First-principles data

[HSE06] rhombohedral Cd2InBiO6 [R3, No. 146]: conventional cell volume (hexagonal axes, 30 atoms) = 395.9 Å³
[PET-OMAD-S (machine-learned potential)] AlCu [I41/amd]: conventional cell volume = 105.0 Å³, number of atoms in the cell = 8
[PBE] monoclinic BaCa2I3Br3 [P21/m, No. 11]: conventional cell volume (18 atoms) = 1042 Å³
[BEEF-vdW] pyrochlore-type Sr2Bi2O7: conventional cell volume (Z = 8) = 1418 Å³